First-principles data

| Compound | Space group | Method | Result |
|---|---|---|---|
| CaTiF6 | R-3 | r2SCAN with spin–orbit coupling | energy separation of the spin-split valence bands 0.00 meV; spin-splitting parameter α of the valence band 0.00 eV Å; spin-orbit-induced spin splitting in the conduction band 0.00 meV; conduction-band spin-splitting coefficient α 0.00 eV Å |
| Tl2SrV2O7 | R32 | r2SCAN with spin–orbit coupling | energy separation of the spin-split valence bands 0.00 meV; spin-orbit-induced spin splitting in the conduction band 15 meV; conduction-band spin-splitting coefficient α 0.10 eV Å |
| C10H10Br2CdN2 | Pnnm | r2SCAN with spin–orbit coupling | energy separation of the spin-split valence bands 0.00 meV; spin-splitting parameter α of the valence band 0.00 eV Å; spin-orbit-induced spin splitting in the conduction band 0.00 meV; conduction-band spin-splitting coefficient α 0.00 eV Å |
| Mo3Se4S2 | P3m1 | r2SCAN with spin–orbit coupling | energy separation of the spin-split valence bands 0.00 meV; spin-orbit-induced spin splitting in the conduction band 3 meV |
| C5H12BrNO | P21/m | r2SCAN with spin–orbit coupling | energy separation of the spin-split valence bands 0.00 meV; spin-splitting parameter α of the valence band 0.00 eV Å; spin-orbit-induced spin splitting in the conduction band 0.00 meV; conduction-band spin-splitting coefficient α 0.00 eV Å |
| Tl2AcScTe4 | P2/m | r2SCAN with spin–orbit coupling | energy separation of the spin-split valence bands 0.00 meV; spin-splitting parameter α of the valence band 0.00 eV Å; spin-orbit-induced spin splitting in the conduction band 0.00 meV; conduction-band spin-splitting coefficient α 0.00 eV Å |
| BaSrSiSe4 | P21/m | r2SCAN with spin–orbit coupling | energy separation of the spin-split valence bands 0.00 meV; spin-splitting parameter α of the valence band 0.00 eV Å; spin-orbit-induced spin splitting in the conduction band 0.00 meV; conduction-band spin-splitting coefficient α 0.00 eV Å |
| ordered Sr0.5Ca0.5SiP2 | I-4 | r2SCAN with spin–orbit coupling | energy separation of the spin-split valence bands 0.00 meV; spin-orbit-induced spin splitting in the conduction band 4 meV |
| NaPtIO6 | P-31c | r2SCAN with spin–orbit coupling | energy separation of the spin-split valence bands 0.00 meV; spin-splitting parameter α of the valence band 0.00 eV Å; spin-orbit-induced spin splitting in the conduction band 0.00 meV; conduction-band spin-splitting coefficient α 0.00 eV Å |
| AgSc(SO4)2 | C2/m | r2SCAN with spin–orbit coupling | energy separation of the spin-split valence bands 0.00 meV; spin-splitting parameter α of the valence band 0.00 eV Å; spin-orbit-induced spin splitting in the conduction band 0.00 meV; conduction-band spin-splitting coefficient α 0.00 eV Å |
| C18H24K2O8S2 | P-1 | r2SCAN with spin–orbit coupling | energy separation of the spin-split valence bands 0.00 meV; spin-splitting parameter α of the valence band 0.00 eV Å; spin-orbit-induced spin splitting in the conduction band 0.00 meV; conduction-band spin-splitting coefficient α 0.00 eV Å |
| Mg7(HAsO4)4(AsO4)2 | P-1 | r2SCAN with spin–orbit coupling | energy separation of the spin-split valence bands 0.00 meV; spin-splitting parameter α of the valence band 0.00 eV Å; spin-orbit-induced spin splitting in the conduction band 0.00 meV; conduction-band spin-splitting coefficient α 0.00 eV Å |
| C13H10F3NO2 | P-1 | r2SCAN with spin–orbit coupling | energy separation of the spin-split valence bands 0.00 meV; spin-splitting parameter α of the valence band 0.00 eV Å; spin-orbit-induced spin splitting in the conduction band 0.00 meV; conduction-band spin-splitting coefficient α 0.00 eV Å |
| Ba3As2O | Pbam | r2SCAN with spin–orbit coupling | energy separation of the spin-split valence bands 0.00 meV; spin-splitting parameter α of the valence band 0.00 eV Å; spin-orbit-induced spin splitting in the conduction band 0.00 meV; conduction-band spin-splitting coefficient α 0.00 eV Å |
| NaYZnCl6 | P-31c | r2SCAN with spin–orbit coupling | energy separation of the spin-split valence bands 0.00 meV; spin-splitting parameter α of the valence band 0.00 eV Å; spin-orbit-induced spin splitting in the conduction band 0.00 meV; conduction-band spin-splitting coefficient α 0.00 eV Å |
| Rb2KScBr6 | C2/m | r2SCAN with spin–orbit coupling | energy separation of the spin-split valence bands 0.00 meV; spin-splitting parameter α of the valence band 0.00 eV Å; spin-orbit-induced spin splitting in the conduction band 0.00 meV; conduction-band spin-splitting coefficient α 0.00 eV Å |
| Y6PdBr10 | P-1 | r2SCAN with spin–orbit coupling | energy separation of the spin-split valence bands 0.00 meV; spin-splitting parameter α of the valence band 0.00 eV Å; spin-orbit-induced spin splitting in the conduction band 0.00 meV; conduction-band spin-splitting coefficient α 0.00 eV Å |
| C12H8Cl2N2O2Os | Pc | r2SCAN with spin–orbit coupling | energy separation of the spin-split valence bands 12 meV; spin-splitting parameter α of the valence band 0.08 eV Å; spin-orbit-induced spin splitting in the conduction band 0.00 meV |
| Na4(O2)F6 | P-1 | r2SCAN with spin–orbit coupling | energy separation of the spin-split valence bands 0.00 meV; spin-splitting parameter α of the valence band 0.00 eV Å; spin-orbit-induced spin splitting in the conduction band 0.00 meV; conduction-band spin-splitting coefficient α 0.00 eV Å |
| Ag2H2P2O7 | Fddd | r2SCAN with spin–orbit coupling | energy separation of the spin-split valence bands 0.00 meV; spin-splitting parameter α of the valence band 0.00 eV Å; spin-orbit-induced spin splitting in the conduction band 0.00 meV; conduction-band spin-splitting coefficient α 0.00 eV Å |
| C14H10O2N2Cl2 | P-1 | r2SCAN with spin–orbit coupling | energy separation of the spin-split valence bands 0.00 meV; spin-splitting parameter α of the valence band 0.00 eV Å; spin-orbit-induced spin splitting in the conduction band 0.00 meV; conduction-band spin-splitting coefficient α 0.00 eV Å |